Computed values

At the r2SCAN+rVV10 level, technetium heptafluoride (Aea2, no. 41) shows a net magnetic moment μ of 0.00 μ_B/atom.
According to r2SCAN meta-GGA, BaSmCuFeO5 (P4mm, no. 99) (remark: 4f moments left out) has a net magnetic moment μ of 0.00 μ_B/atom.
At the HSE06 hybrid DFT level, YAlSb2O8 (P2/c, no. 13) shows a net magnetic moment μ of 0.00 μ_B/atom.
At the r2SCAN meta-GGA level, BaCuSi (P63/mmc, no. 194) shows a net magnetic moment μ of 0.00 μ_B/atom.
At the DFT (PBE) level, tellurium (I4/mcm, no. 140) shows a net magnetic moment μ of 0.00 μ_B/atom.
At the r2SCAN+rVV10 level, ScBiPo3 (C2/m, no. 12) shows a net magnetic moment μ of 0.00 μ_B/atom.
According to r2SCAN+rVV10, Fr2ZrCdPo4 (C2, no. 5) has a net magnetic moment μ of 0.00 μ_B/atom.
At the r2SCAN+rVV10 level, La3Nb3Mo7S23 (C2/m) shows a net magnetic moment μ of 0.00 μ_B/atom.
At the r2SCAN+rVV10 level, Ba3In2As4 (C2/c) shows a net magnetic moment μ of 0.00 μ_B/atom.
According to r2SCAN+rVV10, Rb2NaAgBr6 (I4/m) has a net magnetic moment μ of 0.00 μ_B/atom.
According to HSE06+D3, Al3AsTe3 (Cm, no. 8) has a net magnetic moment μ of 0.00 μ_B/atom.
According to optB86b-vdW, Ta3H2S6 (Cmcm) has a net magnetic moment μ of 0.00 μ_B/atom.
According to PBE+D3(BJ), VHfTaSe6 (P3m1) has a net magnetic moment μ of 0.12 μ_B/atom.
According to DFT (PBEsol), LiPt2 (Fd-3m, no. 227) has a net magnetic moment μ of 0.00 μ_B/atom.
According to r2SCAN meta-GGA, HfCu2Ga5 (I4/mmm, no. 139) has a net magnetic moment μ of 0.00 μ_B/atom.
According to r2SCAN+rVV10, GaSn2I5 (I4/mcm) has a net magnetic moment μ of 0.00 μ_B/atom.
According to r2SCAN+U, Ca4CoO5 (R-3m, no. 166) (remark: the magnetic order is undecided) has a net magnetic moment μ of 0.30 μ_B/atom.
At the rev-vdW-DF2 level, an ultrathin sheet of NiSnBr6 (R3, no. 146) (N = 2 layers) shows a net magnetic moment μ of 0.25 μ_B/atom.
At the r2SCAN meta-GGA level, LiMnB4 (P6/mmm, no. 191) shows a net magnetic moment μ of 0.00 μ_B/atom.
According to r2SCAN meta-GGA, Zr2ZnH2 (I4/mmm, no. 139) has a net magnetic moment μ of 0.00 μ_B/atom.
At the r2SCAN+U+rVV10 level, NiCo(OH)6 (P1) shows a net magnetic moment μ of 0.00 μ_B/atom.
At the r2SCAN meta-GGA level, NaGa2 (Imma, no. 74) shows a net magnetic moment μ of 0.00 μ_B/atom.
At the r2SCAN meta-GGA level, LaZnSn (P63mc) shows a net magnetic moment μ of 0.00 μ_B/atom.
According to DFT (PBEsol), samarium monosulphide (Fm-3m, no. 225) (ε_[110] = -2%, uniaxial) has a net magnetic moment μ of 2.92 μ_B/atom.